First-principles data

## KLa2NbO6 (C2/m)
r2SCAN meta-GGA results
depth of the electron polaron state below the conduction band minimum: 1.87 eV
self-trapping energy of the electron polaron: 0.81 eV
E<sub>CBM</sub> − E<sub>level</sub> for an electron self-trapped on niobium: 1.87 eV